| formula | symmetry | case | theory | remark | result |
|---|---|---|---|---|---|
| Y2CoRu3Si4 | P-4m2 | - | r²SCAN | - | ΔHf -0.90 eV atom⁻¹ |
| InLaO6W | #163 | - | r²SCAN | - | ΔHf -2.61 eV atom⁻¹ |
| Ir3Ni4Pd | #25 | - | PBEsol+DMFT | - | calculated band-gap energy 0.00 eV |
| Ca2NH | Fd-3m | - | r²SCAN | - | modulus of elasticity in shear 44 GPa; tensile modulus 105 GPa |
| normal spinel Mg2TiO4 | Fd-3m | Mg vacancy, in the growth that favours it most | r²SCAN with HSE06 band edges | - | defect formation enthalpy with the Fermi energy at midgap 1.66 eV |
| Ba3Mo2O9Zn | #5 | - | r²SCAN+U shifted to the HSE06 gap | - | index of refraction at 589 nm for light polarized 22° from the c-axis 1.54; n (E ∥ b, λ = 589 nm) 2.23; n (λ = 589 nm, E at 21° to a) 2.56 |
| Rh3Sc2Zr | #65 | - | r²SCAN | - | calculated band-gap energy 0.00 eV |
| KLiSe2 | #122 | - | r²SCAN+rVV10 | - | ħω_p (intraband, unscreened) 3.56 eV; minimum Drude plasma frequency over polarization directions 0.03 eV; lowest plasmon frequency 2.19 eV; energy width of the transparent range above the plasmon 0.52 eV; solar absorptance αs (opaque) 53 %; light transmittance τv of a 10 nm layer 96 % |
| As2La2Sr | #127 | - | r²SCAN+rVV10 | - | calculated density 5.92 g/cm^3 |
| AsGeLa2 | #63 | - | r²SCAN+rVV10 | - | ΔHf -1.38 eV atom⁻¹ |
| B2N2Zr3 | #194 | - | r²SCAN | - | calculated density 6.78 g/cm^3; energy relative to the most stable decomposition products 15 meV atom⁻¹; cohesive energy 7.13 eV atom⁻¹; DOS at EF 0.16 per eV per atom |
| C17H18O | #2 | - | r²SCAN+rVV10 | - | energy offset between the first and second valence bands 0.02 eV |
| α-quartz silicon dioxide | #154 | Ge atom occupying a Si lattice site paired with a C atom occupying a Si lattice site | HSE | - | E_bind (C_Si (q = 0) + Ge_Si (q = 0) → (C_Si–Ge_Si) (q = 0), > 0 is attractive) 0.20 eV |
| rhombohedral indium sesquioxide | - | Sn atom occupying an In lattice site | HSE | - | trap level Et − Ev (+/0) 2.72 eV; trap depth Ec − Et (+/0) 0.02 eV |
| AsP6Sb5 | #157 | - | rVV10 | - | V/N 27.7 Å³/atom |
| DyIrGe | Pnma | - | r²SCAN | - | Re(ε) at 633 nm 6.3; imaginary part of the dielectric function at 633 nm 13 |
| AlReSi | #107 | - | SOGGA | - | V/N 13.4 Å³/atom |
| CeCuFrS3 | #63 | - | r²SCAN + spin-orbit coupling | - | valence-band spin-splitting energy 0.00 meV; VB spin-splitting coefficient α 0.00 eV Å; CB spin splitting 0.00 meV; spin-splitting coefficient α for conduction electrons 0.00 eV Å |
| YRhSn | Pnma | - | r²SCAN | - | optical absorption per unit volume of a small spherical particle in water between 400 and 700 nm 17 μm²/μm³; optical absorption per unit volume of a small spherical particle in water between 700 and 1350 nm 7.2 μm²/μm³ |
| Ba11Sr4AgO16 | I4/mmm | (001) surface | r²SCAN | may be polar | surface energy 0.45 J m-2 |
| InMg2Zn2 | #65 | - | r²SCAN | - | avg. Bader vol. (Mg) 7.1 Å³; avg. Bader vol. (Zn) 23.3 Å³; avg. Bader vol. (In) 34.5 Å³ |
| BaMg2O8P2 | #147 | -3% biaxial strain in the (0001) plane | GGA-PBEsol | doubtful | directionally averaged hole effective mass (harmonic mean) 4.396 m_0 |
| F-43m BeTe (110)/I-42d ZnSnP2 (110), coincidence cell 3 | - | - | HSE | this method missed its lab check | valence band offset (BeTe relative to ZnSnP2) 0.08 eV; conduction band offset (BeTe relative to ZnSnP2) 0.74 eV |
| AlGaTi | #129 | - | MACE-MPA-0 (machine-learned potential) | - | c44 34.08 GPa; Poisson's ratio (Hill) 0.276; polycrystalline longitudinal elastic wave velocity vl 5.677 km s⁻¹; vt (polycrystal) 3.156 km s⁻¹; Debye temperature from elastic wave velocities 416.3 K |
| C3LiN3O3Sr | #15 | - | r²SCAN | - | abs(CQ) for Sr 37.8 MHz; highest Sr NQR frequency 5.93 MHz |
| C4MoNb2Ti | #119 | - | GGA-PBEsol | - | ΔHf -0.56 eV atom⁻¹ |
| InO5SrTa | #15 | - | r²SCAN | - | mean net atomic charge of Sr from Bader analysis 1.67 e; mean net atomic charge of In from Bader analysis 1.88 e; mean net atomic charge of Ta from Bader analysis 3.06 e; mean net atomic charge of O from Bader analysis -1.32 e |
| Ag4Pt4ScY3 | #8 | +2.4% uniaxial strain along [100] | GGA-PBEsol | - | density of states within about 0.4 eV of the Fermi energy 0.476 states/eV per atom; total energy per atom referenced to zero strain 3.373 meV atom⁻¹; uniaxial tensile stress (negative in compression) 2.257 GPa |
| BaPtS6Te | #162 | - | LDA | doubtful: it includes the strain energy of another functional's geometry | relative energy E_rel (reference: P312 ordering) 74.48 meV atom⁻¹ |
| Mo3Np2Si4 | #14 | - | r²SCAN | - | Np 6d PDOS at EF (states/eV/Np atom) 0.23; Np 5f PDOS at EF (states/eV/Np atom) 0.67; Mo 4d PDOS at EF (states/eV/Mo atom) 0.86; Si 3p PDOS at EF (states/eV/Si atom) 0.094 |
| Zr4BTe4 | C2/m | - | r²SCAN | - | 4d orbital population per Zr atom (occupied states) 3.0; Zr 4d-band center vs. EF (occupied states) -2.47 eV; 2p orbital population per B atom (occupied states) 2.6; B 2p-band center vs. EF (occupied states) -2.11 eV; 5s orbital population per Te atom (occupied states) 1.7; Te 5s-band center vs. EF (occupied states) -11.55 eV |
| Ba(IO3)2·H2O | #15 | - | r²SCAN | - | calculated band-gap energy 4.25 eV |